When Al2O3 (R-3c) is measured, a = 4.76, c = 12.99 Å (corundum, room temperature or extrapolated to static limit). With r²SCAN+rVV10, we obtain for α-Al₂O₃ a cell parameter a of 4.752 Å and a cell parameter along the c axis of 12.972 Å.
With HSE06, we obtain for a (112̄0)-oriented rhombohedral CuGeAsS surface (R3m, No. 160) (7.6 Å thin film) (remark: doubtful: it includes the strain energy of another functional's geometry) a surface formation energy of 0.56 J m-2.
Calculations on Sr2Rh2Sb (C2/c) with r2SCAN yield a bulk modulus of 69 GPa.
Experimentally, SiC (phase not stated) at ambient pressure has a thermal conductivity of 4.9 W/(cm K) (approximate). With r2SCAN, we obtain for orthorhombic SiC (Pnnm, No. 58) (under 3 GPa pressure) a minimum optical phonon frequency ω_min at the Γ point (imaginary modes negative) of 202.7 cm⁻¹, a directionally averaged lattice thermal conductivity κ_L at room temperature of 325.0 W/(m K) and a Tr(κ_L)/3 at room temperature with zero isotopic mass variance of 361.4 W/(m K).
In the lab, BaSi2O5 (Pnma) shows a density of 3.73 g/cm³. Calculations on sanbornite (BaSi₂O₅) with r2SCAN yield a modulus of elasticity in shear of 36.3 GPa, a tensile modulus of 90.1 GPa, a Poisson's ratio ν of 0.24, a D_calc of 3.76 g/cm³, a bulk modulus B of 56.9 GPa and a universal anisotropy index (5G_V/G_R + K_V/K_R − 6) of 0.29.
With r2SCAN, we obtain for Y3Rh4In (P4/mmm) an imaginary part of the interband dielectric function at 0.5 eV of 62, an imaginary part of the interband dielectric function at 0.75 eV of 46, an imaginary part of the interband dielectric function at 1 eV of 40, an imaginary part of the interband dielectric function at 1.25 eV of 25, an imaginary part of the interband dielectric function at 1.5 eV of 19 and an imaginary part of the interband dielectric function at 2 eV of 13.
With r²SCAN+rVV10, we obtain for rocksaline MgMoN₂(101̄2)/tetragonal BaSrTi₂O₆(110) [perovskite (100)] a work of interfacial separation of 2.11 J m-2, a smallest cross-interface atomic separation of 2.02 Å and an interface dipole (ID) of 0.657 eV.
Calculations on Heusler NbRu₂Ga with SevenNet-l3i5 (machine-learned potential) (remark: without LO-TO splitting) yield an ω_max(Γ) of 207 cm⁻¹.